formula & method & remark & result \\
\hline
ZrW$_{2}$(110)/zinc-blende BN(110) junction & r2SCAN+rVV10 & this method failed a lab check: work of separation & work of separation per unit area 2.78 J m⁻² \\
CaWO$_{4}$(101)/In$_{2}$Ge$_{2}$O$_{7}$(010) junction & r2SCAN+rVV10 & - & work of separation per unit area 1.01 J m⁻²; shortest distance across the interface 2.04 angstrom; interface dipole (ID) -0.0372 eV \\
Zn(0001)/RhSi(110) junction & r2SCAN+rVV10 & - & work of separation per unit area 1.84 J m⁻²; shortest distance across the interface 2.37 angstrom; contact potential V$_{c}$ -0.736 eV \\
Ba$_{2}$SnO$_{4}$(001)/InGaAs$_{2}$(001) [zincblende (100)] junction & r2SCAN+rVV10 & - & work of separation per unit area 1.00 J m⁻²; shortest distance across the interface 1.92 angstrom; interface dipole (ID) -3.00 eV \\
PdCoO$_{2}$(01-15)/Ru$_{2}$Si(100) junction & r2SCAN+rVV10 & - & work of separation per unit area 3.91 J m⁻²; shortest distance across the interface 1.99 angstrom; contact potential V$_{c}$ -0.258 eV \\
Ge$_{2}$Sb$_{2}$Te$_{5}$(0001)/LuNbO$_{4}$(010) junction & r2SCAN+rVV10 & - & work of separation per unit area 0.314 J m⁻²; shortest distance across the interface 3.28 angstrom; interface dipole (ID) -0.187 eV \\
R-3m CdCN2(11-20) on Pnma CaSnO3(001) & r2SCAN+rVV10 & - & work of separation per unit area 1.32 J m⁻²; shortest distance across the interface 2.07 angstrom; interface dipole (ID) -0.79 eV \\
P63/mmc WS2(0001) on Fm-3m LiI(111) & r2SCAN+rVV10 & - & work of separation per unit area 0.29 J m⁻²; shortest distance across the interface 2.62 angstrom; interface dipole (ID) -0.18 eV \\
Pd$_{2}$B(101)/CaPdF$_{6}$(01-12) junction & r2SCAN+rVV10 & this method failed a lab check: work of separation & work of separation per unit area 1.89 J m⁻² \\
I-42d ZnSiAs2(100) on Fd-3m Ge(100), fit 3 & r2SCAN+rVV10 & - & work of separation per unit interface area 1.37 J m⁻²; minimum film–substrate interatomic distance 2.46 angstrom; interfacial dipole step Δ$_{dip}$ 0.36 eV \\
P-6m2 MoC(10-10) on P63/mcm Ti5Si3(10-10) & r2SCAN+rVV10 & - & work of separation per unit area 5.01 J m⁻²; shortest distance across the interface 2.00 angstrom; contact potential V$_{c}$ 1.61 eV \\
RbO(001)/cubic GeTe(110) junction & r2SCAN+rVV10 & - & work of separation per unit area 0.436 J m⁻²; shortest distance across the interface 3.79 angstrom; interface dipole (ID) -2.85 eV \\
RuSb$_{2}$(010)/KCl(100) junction & r2SCAN+rVV10 & - & work of separation per unit area 0.22 J m⁻²; shortest distance across the interface 3.85 angstrom; interface dipole (ID) 0.39 eV \\
RuAl(100)/SrS(100) junction & r2SCAN+rVV10 & this method failed a lab check: work of separation & work of separation per unit area 1.64 J m⁻² \\
Pnma LaYO3(001) on I-42d CuAlSe2(101) & r2SCAN+rVV10 & - & work of separation per unit area 1.58 J m⁻²; shortest distance across the interface 1.73 angstrom; interface dipole (ID) -1.76 eV \\
NiSi$_{2}$(111)/V$_{2}$C(010) junction & r2SCAN+rVV10 & - & work of separation per unit area 3.90 J m⁻²; shortest distance across the interface 1.86 angstrom; contact potential V$_{c}$ 1.10 eV \\